We ran PBEsol+DMFT on Al6Fe5 (Immm) ((010) biaxial strain, ε∥ = +1%, ε⊥ = 0) and found that its Sommerfeld coefficient γ is 122.0 mJ/(mol K²).
When SnIrTm (P-62m) is calculated with r2SCAN (remark: 4f levels left out), the energy above the convex hull is 0.0 meV atom⁻¹, the N(EF) is 0.59 per eV per atom, the bare linear specific-heat coefficient γb is 4.14 mJ/(mol K²), the density ρ is 13.01 g/cm³ and the E_form (SOC) is -0.948 eV atom⁻¹.
When SnPd6Sb2 (P-62m) is calculated with r2SCAN, the energy above the convex hull is 17 meV atom⁻¹, the crystal binding energy relative to isolated atoms is 4.12 eV atom⁻¹, the N(EF) is 0.32 per eV per atom, the bare linear specific-heat coefficient γb is 6.75 mJ/(mol K²), the density ρ is 10.74 g/cm³ and the E_form (SOC) is -0.449 eV atom⁻¹.
We ran PBEsol+DMFT on Ni5CuCo6 (Immm) and found that its Sommerfeld coefficient γ is 268.0 mJ/(mol K²).
We ran r2SCAN on AlPtMnTi (F-43m) and found that its Cv(50 K) is 13.2 J/(mol K), its Cv(100 K) is 43.6 J/(mol K), its Cv(200 K) is 77.6 J/(mol K), its Cv(298 K) is 88.4 J/(mol K), its Cv(600 K) is 96.8 J/(mol K) and its Cv(1000 K) is 98.8 J/(mol K).
When MoHf3N3 (R3m) is calculated with PBEsol+DMFT, the Sommerfeld coefficient γ is 11.606 mJ/(mol K²).
When Pt9CoFe2 (P4/mmm) is calculated with r2SCAN, the energy above the convex hull is 0.0 meV atom⁻¹, the crystal binding energy relative to isolated atoms is 5.68 eV atom⁻¹, the N(EF) is 0.77 per eV per atom, the bare linear specific-heat coefficient γb is 21.7 mJ/(mol K²), the density ρ is 18.27 g/cm³ and the E_form (SOC) is -0.225 eV atom⁻¹.
We ran r2SCAN on Pd5NiAs4 (C2/m) and found that its energy above the convex hull is 77 meV atom⁻¹, its crystal binding energy relative to isolated atoms is 3.96 eV atom⁻¹, its N(EF) is 0.37 per eV per atom, its bare linear specific-heat coefficient γb is 8.8 mJ/(mol K²) and its density ρ is 9.17 g/cm³.
We ran PBEsol+DMFT on VHfS2Te2 (P-3m1) (fixed HfSnS2Te2 cell) and found that its Sommerfeld coefficient γ is 102.66 mJ/(mol K²).
We ran r2SCAN on monoclinic Cu2SiS3 (Cc) and found that its Cv(50 K) is 34.2 J/(mol K), its Cv(100 K) is 71.4 J/(mol K), its Cv(200 K) is 113.4 J/(mol K), its Cv(298 K) is 130.2 J/(mol K), its Cv(600 K) is 144.0 J/(mol K) and its Cv(1000 K) is 147.6 J/(mol K).
When Ca5Si2N6 (C2/c) is calculated with r2SCAN, the Cv(50 K) is 31 J/(mol K), the Cv(100 K) is 95 J/(mol K), the Cv(200 K) is 187 J/(mol K), the Cv(298 K) is 238 J/(mol K), the Cv(600 K) is 296 J/(mol K) and the Cv(1000 K) is 313 J/(mol K).
We ran r2SCAN on KPrF4 (Pnma) and found that its S_vib(50 K) is 11.4 J/(mol K), its S_vib(100 K) is 43.8 J/(mol K), its S_vib(200 K) is 110.4 J/(mol K), its S_vib(298 K) is 161.4 J/(mol K), its S_vib(600 K) is 259.8 J/(mol K) and its S_vib(1000 K) is 334.8 J/(mol K).
We ran r2SCAN+rVV10 on glassy Si12B10C46H32 (mass density 2.359 g cm⁻³) (remark: a learned potential made the glass) and found that its vibrational entropy at 300 K is 0.722 k_B per atom and its zero-point energy per atom is 190 meV atom⁻¹.
When AuPO4 (C2/c) is calculated with r2SCAN, the S_vib(50 K) is 12.0 J/(mol K), the S_vib(100 K) is 31.8 J/(mol K), the S_vib(200 K) is 71.4 J/(mol K), the S_vib(298 K) is 105.6 J/(mol K), the S_vib(600 K) is 186.0 J/(mol K) and the S_vib(1000 K) is 255.6 J/(mol K).
We ran r2SCAN on Sm2MgIrO6 (P21/c) and found that its S_vib(50 K) is 14 J/(mol K), its S_vib(100 K) is 52 J/(mol K), its S_vib(200 K) is 134 J/(mol K), its S_vib(298 K) is 205 J/(mol K), its S_vib(600 K) is 357 J/(mol K) and its S_vib(1000 K) is 479 J/(mol K).
We ran r2SCAN+rVV10 on glassy Sb17As13Te70 (remark: a learned potential made the glass) and found that its vibrational entropy at 300 K is 6.03 k_B per atom and its zero-point energy per atom is 17.5 meV atom⁻¹.
We ran PBEsol+DMFT on V3Si5C8 (P3m1) (fixed Ta3Si5C8 cell) and found that its Sommerfeld coefficient γ is 23.81 mJ/(mol K²).
When ordered LaRh2Sn1.5Ge0.5 (P-4m2) is calculated with r2SCAN, the energy above the convex hull is 42 meV atom⁻¹, the crystal binding energy relative to isolated atoms is 5.14 eV atom⁻¹, the N(EF) is 0.60 per eV per atom, the bare linear specific-heat coefficient γb is 7.05 mJ/(mol K²), the density ρ is 8.79 g/cm³ and the E_form (SOC) is -0.811 eV atom⁻¹.
When Ga3AuNi4 (P4/mmm) is calculated with r2SCAN, the energy above the convex hull is 56 meV atom⁻¹, the crystal binding energy relative to isolated atoms is 4.10 eV atom⁻¹, the N(EF) is 0.54 per eV per atom, the bare linear specific-heat coefficient γb is 10.16 mJ/(mol K²), the density ρ is 10.69 g/cm³ and the E_form (SOC) is -0.284 eV atom⁻¹.
When C18H14MnN8O4 (P-1) is calculated with r2SCAN+rVV10, the S_vib(50 K) is 81 J/(mol K), the S_vib(100 K) is 212 J/(mol K), the S_vib(200 K) is 446 J/(mol K), the S_vib(298 K) is 634 J/(mol K), the S_vib(600 K) is 1084 J/(mol K) and the S_vib(1000 K) is 1508 J/(mol K).
We ran r2SCAN on Sn2RuLa8 (C2/m) and found that its energy above the convex hull is 58 meV atom⁻¹, its crystal binding energy relative to isolated atoms is 4.48 eV atom⁻¹, its N(EF) is 1.02 per eV per atom, its bare linear specific-heat coefficient γb is 26.3 mJ/(mol K²), its density ρ is 6.96 g/cm³ and its E_form (SOC) is -0.459 eV atom⁻¹.
When Y2RuRhGa (Imm2) is calculated with r2SCAN, the energy above the convex hull is 1 meV atom⁻¹, the crystal binding energy relative to isolated atoms is 5.28 eV atom⁻¹, the N(EF) is 0.53 per eV per atom, the bare linear specific-heat coefficient γb is 6.25 mJ/(mol K²) and the density ρ is 7.53 g/cm³.
We ran PBEsol on ordered Si0.5Ge0.5 (Pnnm) and found that its lowest zone-center optical phonon frequency (negative if imaginary) is 67.94 1/cm, its αV/3 (300 K) is 3.949 ppm/°C, its Grüneisen parameter at 300 K is 0.571, its CP(T = 300 K) is 21.59 J/(mol K) and its standard entropy at 298.15 K is 25.79 J/(mol K).
We ran r2SCAN+rVV10 on TlK2Te2 (Ibam) and found that its energy above the convex hull is 65 meV atom⁻¹, its crystal binding energy relative to isolated atoms is 2.66 eV atom⁻¹, its N(EF) is 0.36 per eV per atom, its bare linear specific-heat coefficient γb is 4.20 mJ/(mol K²), its density ρ is 4.48 g/cm³ and its E_form (SOC) is -0.810 eV atom⁻¹.
We ran r2SCAN on La12Co6Bi (Im-3) and found that its energy above the convex hull is 64 meV atom⁻¹, its crystal binding energy relative to isolated atoms is 4.23 eV atom⁻¹, its N(EF) is 0.63 per eV per atom, its bare linear specific-heat coefficient γb is 28.1 mJ/(mol K²), its density ρ is 6.91 g/cm³ and its E_form (SOC) is -0.134 eV atom⁻¹.
When RhTbGe (Pnma) is calculated with r2SCAN, the energy above the convex hull is 0.0 meV atom⁻¹, the N(EF) is 0.42 per eV per atom, the bare linear specific-heat coefficient γb is 3.00 mJ/(mol K²) and the density ρ is 9.87 g/cm³.
We ran r2SCAN on Ni2Mg3Gd2 (Cmmm) and found that its energy above the convex hull is 5 meV atom⁻¹, its crystal binding energy relative to isolated atoms is 3.43 eV atom⁻¹, its N(EF) is 0.56 per eV per atom, its bare linear specific-heat coefficient γb is 9.31 mJ/(mol K²) and its density ρ is 5.50 g/cm³.
We ran r2SCAN on pure Co3Sn2 and found that its ΔV/V on formation from the elements is -12.1 %, its formation energy (E_form) is 13.95 kJ/mol, its signed distance to the convex hull of competing phases (negative if stable) is 18.5 kJ/mol, its E is 132 GPa, its bulk modulus (K) is 124 GPa and its elastic shear modulus is 50 GPa.
We ran r2SCAN+rVV10 on Pt2AsTe (R3m) and found that its energy above the convex hull is 112 meV atom⁻¹, its crystal binding energy relative to isolated atoms is 4.75 eV atom⁻¹, its N(EF) is 0.38 per eV per atom, its bare linear specific-heat coefficient γb is 3.56 mJ/(mol K²), its density ρ is 11.75 g/cm³ and its E_form (SOC) is -0.273 eV atom⁻¹.
When Co2Si (Fm-3m) (-2% biaxial strain in the (001) plane) is calculated with PBEsol+DMFT, the Sommerfeld coefficient γ is 15.183 mJ/(mol K²).
When RuCaB4 (Cmmm) is calculated with r2SCAN, the energy above the convex hull is 31 meV atom⁻¹, the crystal binding energy relative to isolated atoms is 5.96 eV atom⁻¹, the N(EF) is 0.30 per eV per atom, the bare linear specific-heat coefficient γb is 4.20 mJ/(mol K²) and the density ρ is 5.04 g/cm³.
We ran PBEsol+DMFT on W3V3N4 (P4mm) and found that its Sommerfeld coefficient γ is 12.01 mJ/(mol K²).